Computed values

HSE06 + SOC gives Ir2SrGe2 (No. 139) a thermopower S (undoped, a direction, 300 K) of -1 uV/K, a thermopower S (undoped, a direction, 600 K) of -2 uV/K, a thermopower S (undoped, a direction, 900 K) of -3 uV/K, an undoped thermopower at 300 K with ∇T along c of 0 uV/K, an undoped thermopower at 600 K with ∇T along c of 0 uV/K and an undoped thermopower at 900 K with ∇T along c of -1 uV/K.
r²SCAN gives LuTa7O19 (P-6c2) a Kurtz–Perry effective second-harmonic generation coefficient dKP of 0.57 pm/V, a largest second-harmonic generation d coefficient for all-parallel polarisations of 0.82 pm/V and a Miller's delta of 0.008 pm/V.
r²SCAN gives In8Sb (No. 139) an imaginary part of the interband dielectric function at 0.5 eV of 163, an imaginary part of the interband dielectric function at 0.75 eV of 88, an imaginary part of the interband dielectric function at 1 eV of 72, an imaginary part of the interband dielectric function at 1.25 eV of 42, an imaginary part of the interband dielectric function at 1.5 eV of 35 and an imaginary part of the interband dielectric function at 2 eV of 20.
r²SCAN gives GaFeRu2 (No. 123) a net magnetization of 0.0 μ_B/atom.
r²SCAN+rVV10 gives NbTeSe (No. 156) a total DOS at the Fermi energy calculated with SOC of 0.71 per eV per atom.
r²SCAN+rVV10 predicts that Im-3m Cr(110) on P63/mmc Ta2GaC(0001), fit 2 has an ideal work of separation (W_sep) of 5.20 J m⁻², a minimum interfacial distance of 2.66 Å and a contact potential difference Φ(Cr) − Φ(Ta2GaC) of -0.163 eV.
r²SCAN gives lisiguangite (PtCuBiS3) (remark: without LO-TO splitting) a highest optical phonon frequency at Γ of 370 1/cm.
r²SCAN + SOC predicts that holes in the valence band of orthorhombic NiTiSi (remark: The undoped crystal's own electrons and holes change the coefficient by 10 μV/K or more up to 10²¹ per cm³ at 300 K, up to 10²¹ at 600 K and up to 10²¹ at 900 K, and the second set's often at heavier doping and lower temperature too. Those values, of which some even have their sign reversed, hang on the overlap, and on giving electrons and holes the same relaxation time. HSE06 gives these bands no gap) has a Seebeck coefficient S at T = 600 K and doping concentration 1e+18 cm⁻³ of -30 uV/K, a Seebeck coefficient S at T = 600 K and doping concentration 1e+19 cm⁻³ of -29 uV/K, a Seebeck coefficient S at T = 600 K and doping concentration 1e+20 cm⁻³ of -23 uV/K and a Seebeck coefficient S at T = 600 K and doping concentration 1e+21 cm⁻³ of 36 uV/K.
r²SCAN gives LaAs2P (No. 6) an incompressibility of 66 GPa.
r²SCAN+rVV10 shifted to the HSE06 gap gives Sn2UK3Se6 (No. 12) a n(0) of 2.74, an optical dielectric constant of 7.50, a refractive index n (λ = 589 nm) of 2.97, a birefringence Δn at long wavelengths of 0.480, an optical anisotropy Δn (589 nm) of 0.569 and a direct-transition absorption onset at α = 1 × 10⁴ cm⁻¹ of 1.53 eV.
r²SCAN predicts that CuSr2H6 (No. 139) has a ⟨q_Bader⟩(Sr) of 1.48 e, a ⟨q_Bader⟩(Cu) of 0.28 e and a ⟨q_Bader⟩(H) of -0.54 e.
r²SCAN with HSE06 band edges gives Li on Hg's site in stannite Cu2HgGeS4 (I-42m) (in the growth that favours it most) a formation energy (charge 0, Fermi level at VBM) of 0.70 eV and a formation energy (charge -1, Fermi level at VBM) of 0.74 eV.
r²SCAN gives Fe2Nd2O3Se2 (No. 139) a volume of 17 Å^3/atom.
LDA gives MgPb4S5 (No. 166) a computed energy gap of 0.2 eV.
r²SCAN gives Mn2CuTl2Se6 (No. 12) a saturation magnetisation μ_0M_s of 0.23 T and a P(EF) of 65 %.
r²SCAN+rVV10 shifted to the HSE06 gap predicts that stannous fluoride (No. 164) has an ordinary refractive index at 589 nm of 1.99 and a refractive index nc at 589 nm of 1.90.
r²SCAN+rVV10 gives CdTl4I6 (No. 128) a m*_DOS (electrons) of 0.35 m_0, an effective density of states at the conduction band edge at 300 K of 5.1e+18 per cm³, an E_CB2 − E_CB1 of 0.06 eV, a mh of 0.63 m_0, a hole DOS effective mass of 0.63 m_0 and an effective DOS Nv (T = 300 K) of 1.2e+19 per cm³.
r²SCAN gives La2CuAu3Sn4 (P-4m2) a total DOS at the Fermi energy calculated with SOC of 0.39 per eV per atom.
r²SCAN gives Rh5Ta4 (No. 139) a volume of 15 Å^3/atom.
r²SCAN+rVV10 predicts that C32H32N2 (No. 2) has a ⟨q_Bader⟩(C) of 0.05 e, a ⟨q_Bader⟩(H) of 0.03 e and a ⟨q_Bader⟩(N) of -1.27 e.
r²SCAN + SOC predicts that holes in WO3 (P21/c) has a Seebeck coefficient S at T = 600 K and doping concentration 1e+18 cm⁻³ of 807 uV/K, a Seebeck coefficient S at T = 600 K and doping concentration 1e+19 cm⁻³ of 609 uV/K, a Seebeck coefficient S at T = 600 K and doping concentration 1e+20 cm⁻³ of 411 uV/K and a Seebeck coefficient S at T = 600 K and doping concentration 1e+21 cm⁻³ of 220 uV/K.
r²SCAN+D4 predicts that rhombohedral antimony selenide (No. 166) has a modulus of rigidity (G) of 21 GPa and a Young's modulus of 51 GPa.
r²SCAN+rVV10 gives Fm-3m Au(100) on Pm-3m CsAu(110), fit 2 a minimum interfacial distance of 2.81 Å and an interface dipole potential of 2.75 eV.
rSCAN gives CdPd (No. 221) a N(E) within ~0.2 eV of EF of 0.382 states/eV per atom.